{"formula": "C20H20CuF6N4P", "sg": "I-4", "xc": "r²SCAN+rVV10", "conduction-band density-of-states effective mass [m0]": 3.9, "effective density of states at the conduction band edge at 300 K [cm⁻³]": 1.9e+20, "splitting between the lowest and second-lowest conduction bands [eV]": 0.03, "density-of-states mass md* for holes [m0]": 21, "hole effective density of states (Nv) at 300 K [cm⁻³]": 2.4e+21, "energy spacing of the two uppermost valence bands [eV]": 0.07}
{"formula": "monoclinic BeRbI3", "sg": "C2/m", "xc": "r²SCAN+rVV10", "conduction-band density-of-states effective mass [m0]": 0.79, "effective density of states at the conduction band edge at 300 K [cm⁻³]": 1.8e+19, "splitting between the lowest and second-lowest conduction bands [eV]": 0.06, "effective mass (holes) [m0]": 1.6, "density-of-states mass md* for holes [m0]": 3.3, "hole effective density of states (Nv) at 300 K [cm⁻³]": 1.5e+20}
{"formula": "monoclinic PuAcN3", "sg": "C2/m", "xc": "r²SCAN", "conduction-band density-of-states effective mass [m0]": 4.7, "effective density of states at the conduction band edge at 300 K [cm⁻³]": 2.5e+20, "energy distance to the next-lowest conduction band with the same spin orientation [eV]": 0.05, "effective mass (holes) [m0]": 2.9, "density-of-states mass md* for holes [m0]": 5.8, "hole effective density of states (Nv) at 300 K [cm⁻³]": 3.5e+20}
{"formula": "monoclinic C20H12B2Br2", "sg": "P2_1/c", "xc": "r²SCAN+rVV10", "conduction-band density-of-states effective mass [m0]": 9.7, "effective density of states at the conduction band edge at 300 K [cm⁻³]": 7.5e+20, "splitting between the lowest and second-lowest conduction bands [eV]": 0.00, "effective mass (holes) [m0]": 4.3, "density-of-states mass md* for holes [m0]": 5.2, "hole effective density of states (Nv) at 300 K [cm⁻³]": 3e+20}
{"formula": "Li2GeTeO6", "sg": "R3", "xc": "r²SCAN", "conduction-band density-of-states effective mass [m0]": 0.56, "effective density of states at the conduction band edge at 300 K [cm⁻³]": 1e+19, "splitting between the lowest and second-lowest conduction bands [eV]": 3.09, "effective mass (holes) [m0]": 6.1, "density-of-states mass md* for holes [m0]": 18, "hole effective density of states (Nv) at 300 K [cm⁻³]": 1.9e+21}
{"formula": "orthorhombic BeBaCl4", "sg": "Pnna", "xc": "r²SCAN+rVV10", "conduction-band density-of-states effective mass [m0]": 1.5, "effective density of states at the conduction band edge at 300 K [cm⁻³]": 4.7e+19, "splitting between the lowest and second-lowest conduction bands [eV]": 0.29, "effective mass (holes) [m0]": 3.1, "density-of-states mass md* for holes [m0]": 3.4, "hole effective density of states (Nv) at 300 K [cm⁻³]": 1.6e+20}
{"formula": "trigonal In3SeF7", "sg": "P3m1", "xc": "r²SCAN+rVV10", "conduction-band density-of-states effective mass [m0]": 0.55, "effective density of states at the conduction band edge at 300 K [cm⁻³]": 1e+19, "splitting between the lowest and second-lowest conduction bands [eV]": 2.59, "effective mass (holes) [m0]": 4.1, "density-of-states mass md* for holes [m0]": 11, "hole effective density of states (Nv) at 300 K [cm⁻³]": 9.2e+20}
{"formula": "monoclinic C4H14Cl4N2Sn", "sg": "P2_1/c", "xc": "r²SCAN+rVV10", "conduction-band density-of-states effective mass [m0]": 9.2, "effective density of states at the conduction band edge at 300 K [cm⁻³]": 7e+20, "splitting between the lowest and second-lowest conduction bands [eV]": 0.00, "density-of-states mass md* for holes [m0]": 23, "hole effective density of states (Nv) at 300 K [cm⁻³]": 2.7e+21, "energy spacing of the two uppermost valence bands [eV]": 0.00}
{"formula": "tetragonal BeAg2SiTe4", "sg": "I-4", "xc": "r²SCAN+rVV10", "conduction-band density-of-states effective mass [m0]": 0.57, "effective density of states at the conduction band edge at 300 K [cm⁻³]": 1.1e+19, "splitting between the lowest and second-lowest conduction bands [eV]": 1.21, "effective mass (holes) [m0]": 0.44, "density-of-states mass md* for holes [m0]": 0.44, "hole effective density of states (Nv) at 300 K [cm⁻³]": 7.2e+18}
{"formula": "Tl2Te3", "sg": "C2/c", "xc": "r²SCAN+rVV10", "conduction-band density-of-states effective mass [m0]": 0.45, "effective density of states at the conduction band edge at 300 K [cm⁻³]": 7.6e+18, "splitting between the lowest and second-lowest conduction bands [eV]": 0.53, "effective mass (holes) [m0]": 0.37, "density-of-states mass md* for holes [m0]": 2.3, "hole effective density of states (Nv) at 300 K [cm⁻³]": 9e+19}
{"formula": "monoclinic Sn2MnSr2O8", "sg": "C2/m", "xc": "r²SCAN+U", "conduction-band density-of-states effective mass [m0]": 6.0, "effective density of states at the conduction band edge at 300 K [cm⁻³]": 3.7e+20, "energy distance to the next-lowest conduction band with the same spin orientation [eV]": 0.17, "effective mass (holes) [m0]": 3.7, "density-of-states mass md* for holes [m0]": 5.9, "hole effective density of states (Nv) at 300 K [cm⁻³]": 3.6e+20}
{"formula": "Fr3HI2", "sg": "P-3m1", "xc": "r²SCAN+rVV10", "conduction-band density-of-states effective mass [m0]": 0.45, "effective density of states at the conduction band edge at 300 K [cm⁻³]": 7.6e+18, "splitting between the lowest and second-lowest conduction bands [eV]": 0.78, "effective mass (holes) [m0]": 11, "density-of-states mass md* for holes [m0]": 14, "hole effective density of states (Nv) at 300 K [cm⁻³]": 1.2e+21}
{"formula": "orthorhombic ULa2S5", "sg": "Pnma", "xc": "r²SCAN", "conduction-band density-of-states effective mass [m0]": 0.62, "effective density of states at the conduction band edge at 300 K [cm⁻³]": 1.2e+19, "energy distance to the next-lowest conduction band with the same spin orientation [eV]": 0.08, "exchange splitting between the conduction band minima of the two spin channels [eV]": 0.35, "effective mass (holes) [m0]": 3.0, "density-of-states mass md* for holes [m0]": 1.8}
{"formula": "Ag2PbHgBr6", "sg": "R3", "xc": "r²SCAN+rVV10", "conduction-band density-of-states effective mass [m0]": 2.6, "effective density of states at the conduction band edge at 300 K [cm⁻³]": 1e+20, "splitting between the lowest and second-lowest conduction bands [eV]": 1.76, "effective mass (holes) [m0]": 1.2, "density-of-states mass md* for holes [m0]": 4.6, "hole effective density of states (Nv) at 300 K [cm⁻³]": 2.4e+20}
{"formula": "trigonal Zr5Na4O12", "sg": "P-3m1", "xc": "r²SCAN", "conduction-band density-of-states effective mass [m0]": 0.78, "effective density of states at the conduction band edge at 300 K [cm⁻³]": 1.7e+19, "splitting between the lowest and second-lowest conduction bands [eV]": 1.32, "effective mass (holes) [m0]": 2.4, "density-of-states mass md* for holes [m0]": 2.6, "hole effective density of states (Nv) at 300 K [cm⁻³]": 1.1e+20}
{"formula": "tetragonal Am2RaFr2O7", "sg": "I4/mmm", "xc": "r²SCAN", "conduction-band density-of-states effective mass [m0]": 19, "effective density of states at the conduction band edge at 300 K [cm⁻³]": 2e+21, "energy distance to the next-lowest conduction band with the same spin orientation [eV]": 0.00, "effective mass (holes) [m0]": 4.9, "density-of-states mass md* for holes [m0]": 9.9, "hole effective density of states (Nv) at 300 K [cm⁻³]": 7.8e+20}
{"formula": "trigonal VCsIO6", "sg": "P312", "xc": "r²SCAN", "conduction-band density-of-states effective mass [m0]": 9.4, "effective density of states at the conduction band edge at 300 K [cm⁻³]": 7.3e+20, "energy distance to the next-lowest conduction band with the same spin orientation [eV]": 0.12, "effective mass (holes) [m0]": 4.4, "density-of-states mass md* for holes [m0]": 7.8, "hole effective density of states (Nv) at 300 K [cm⁻³]": 5.5e+20}
{"formula": "monoclinic CaK2P2O7", "sg": "P2_1/c", "xc": "r²SCAN", "conduction-band density-of-states effective mass [m0]": 0.54, "effective density of states at the conduction band edge at 300 K [cm⁻³]": 1e+19, "splitting between the lowest and second-lowest conduction bands [eV]": 0.82, "effective mass (holes) [m0]": 4.5, "density-of-states mass md* for holes [m0]": 4.4, "hole effective density of states (Nv) at 300 K [cm⁻³]": 2.3e+20}
{"formula": "Ca4Bi2Te", "sg": "I-42d", "xc": "r²SCAN+rVV10", "conduction-band density-of-states effective mass [m0]": 5.2, "effective density of states at the conduction band edge at 300 K [cm⁻³]": 3e+20, "splitting between the lowest and second-lowest conduction bands [eV]": 0.00, "effective mass (holes) [m0]": 0.41, "density-of-states mass md* for holes [m0]": 0.65, "hole effective density of states (Nv) at 300 K [cm⁻³]": 1.3e+19}
{"formula": "monoclinic C12H17NS2", "sg": "P2_1", "xc": "r²SCAN+rVV10", "conduction-band density-of-states effective mass [m0]": 4.8, "effective density of states at the conduction band edge at 300 K [cm⁻³]": 2.6e+20, "splitting between the lowest and second-lowest conduction bands [eV]": 0.33, "effective mass (holes) [m0]": 8.6, "density-of-states mass md* for holes [m0]": 6.4, "hole effective density of states (Nv) at 300 K [cm⁻³]": 4e+20}
{"formula": "orthorhombic TiFeO3", "sg": "Cmcm", "xc": "r²SCAN+U", "conduction-band density-of-states effective mass [m0]": 2.9, "effective density of states at the conduction band edge at 300 K [cm⁻³]": 1.3e+20, "energy distance to the next-lowest conduction band with the same spin orientation [eV]": 0.03, "effective mass (holes) [m0]": 25, "density-of-states mass md* for holes [m0]": 22, "hole effective density of states (Nv) at 300 K [cm⁻³]": 2.5e+21}
{"formula": "orthorhombic Pa2Ag2BaO7", "sg": "Immm", "xc": "r²SCAN", "conduction-band density-of-states effective mass [m0]": 0.71, "effective density of states at the conduction band edge at 300 K [cm⁻³]": 1.5e+19, "splitting between the lowest and second-lowest conduction bands [eV]": 0.87, "effective mass (holes) [m0]": 2.8, "density-of-states mass md* for holes [m0]": 4.3, "hole effective density of states (Nv) at 300 K [cm⁻³]": 2.2e+20}
{"formula": "monoclinic VFr2SeS2", "sg": "C2/m", "xc": "r²SCAN+rVV10", "conduction-band density-of-states effective mass [m0]": 6.8, "effective density of states at the conduction band edge at 300 K [cm⁻³]": 4.4e+20, "splitting between the lowest and second-lowest conduction bands [eV]": 0.29, "effective mass (holes) [m0]": 5.9, "density-of-states mass md* for holes [m0]": 8.2, "hole effective density of states (Nv) at 300 K [cm⁻³]": 5.9e+20}
{"formula": "rhombohedral Fe2SnP3O12", "sg": "R-3c", "xc": "r²SCAN+U", "conduction-band density-of-states effective mass [m0]": 2.2, "effective density of states at the conduction band edge at 300 K [cm⁻³]": 8.4e+19, "energy distance to the next-lowest conduction band with the same spin orientation [eV]": 0.53, "effective mass (holes) [m0]": 4.3, "density-of-states mass md* for holes [m0]": 3.4, "hole effective density of states (Nv) at 300 K [cm⁻³]": 1.6e+20}